Computed values

1. NbWCo₉Cu (No. 160): HSE06 (remark: doubtful: the cell isn't fully relaxed; another spin order may be lower) total magnetic moment 16.27 μB per formula unit
2. CsNaCd2S3 (R3m): HSE06 net magnetic moment 0.00 μB/formula unit
3. Na₅CoO₂Se (No. 123): r2SCAN net moment per formula unit 0.00 μB
4. K4AgNp3O12 (Im-3m): r2SCAN+U magnetic moment 0.00 μB/formula unit
5. NbVNi (No. 74): r2SCAN total magnetic moment per formula unit 0.80 μB
6. AcInN₂ (No. 33): HSE06 total spin moment per formula unit 0.00 μB
7. CoNi₃W₈ (No. 221): PW91 (remark: another spin order may be lower) net magnetic moment 2.21 μB/formula unit
8. CrMn₇BeAl₃B₈ (No. 25): r2SCAN net magnetic moment 0.00 μB per formula unit